Calculated properties

| compound | space group | theory | remark | result |
|---|---|---|---|---|
| MgCrB₄ | Pbam, No. 55 | r²SCAN, harmonic, at constant volume | - | C_V(298 K) from r2SCAN harmonic phonons 92.4 J/(mol K) |
| Fe3Sn | Pm-3m | PBEsol+DMFT | - | coefficient of the T-linear term in the electronic heat capacity 123.92 mJ/(mol K²) |
| ScPt₅Ga | P4/mmm, No. 123 | r²SCAN | - | E_above_hull 33 meV/atom; E_coh per atom 5.89 eV atom⁻¹; D(E_F) 0.59 per eV per atom; γ_band 9.80 mJ/(mol K²); calculated density 16.02 g/cm³; formation energy E_f calculated with spin–orbit coupling (SOC) -0.813 eV atom⁻¹ |
| CaNiAg | Imma | PBEsol+DMFT | - | coefficient of the T-linear term in the electronic heat capacity 4.224 mJ/(mol K²) |
| Zr₉Mo₄Si | P6₃/mmc, No. 194 | r²SCAN | - | E_above_hull 44 meV/atom; E_coh per atom 5.79 eV atom⁻¹; D(E_F) 0.75 per eV per atom; γ_band 24.8 mJ/(mol K²); calculated density 7.08 g/cm³ |
| VCuAl₂ | P4/mmm, No. 123 | r²SCAN | - | E_above_hull 0.0 meV/atom; E_coh per atom 4.25 eV atom⁻¹; D(E_F) 0.33 per eV per atom; γ_band 3.12 mJ/(mol K²); calculated density 5.13 g/cm³ |
| In7HfV7O28(CO4) | Cm | a learned potential, harmonic, on a structure that the potential relaxed and DFT didn't | - | edge ratio ν_high/ν_low of the lowest-lying vibrational band gap predicted by an ML potential (1 for a gapless spectrum) 1.02; E_ZP (ML potential) 76.7 meV/atom; vibrational entropy at 298 K from a machine-learning potential 898 J/(mol K) |
| TiRu2Ge | P4/mmm | r²SCAN | doubtful: the result may have an error that comes from the set-up or the analysis | constant-pressure heat capacity at 300 K 92.92 J/(mol K); S(298.15 K) 109.72 J/(mol K) |